Simulation summary

Crystal, Symmetry, Case, Functional, Result
hexagonal K3N, P63/mcm, "N-site S, 1 in 6", PBEsol, density of states within about 0.4 eV of the Fermi level 0.777 states/eV per atom
TaPd8Au2, C2/m, -, r2SCAN, shear modulus 65.4 GPa; Young's modulus 176 GPa; Poisson ratio 0.34; density 13.9 g/cm³; hydrostatic bulk modulus 186 GPa; universal anisotropy index 0.64